Computed values

| Crystal | Space group | Functional | Result |
|---|---|---|---|
| Cs3NpPu2Se6 | No. 12 | r2SCAN+rVV10 | cell volume 812.6 Å³; number of atoms in the cell 24 |
| CdBeO2 | P21/c | r2SCAN meta-GGA | cell volume (64 atoms) 647.0 Å³ |
| Ca5Mg | No. 187 | GGA-PBEsol | cell volume (Z = 1) 227.1 Å³ |
| TaZn7 | Fm-3m | DFT-LDA | cell volume 437.5 Å³; number of formula units Z 4 |
| ZnInAlO4 | No. 10 | r2SCAN+rVV10 | cell volume (Z = 2) 155.4 Å³; volume per atom 11.10 Å³ |
| Na2Pb2O3 | No. 12 | r2SCAN meta-GGA | cell volume 605.9 Å³; number of formula units Z 4 |
| Ag5CuSn2 | Pmm2 | GGA-PBE | cell volume 149.4 Å³; number of atoms in the cell 8 |
| ZrS | No. 129 | GGA-PBE | cell volume 72.11 Å³; number of atoms in the cell 4 |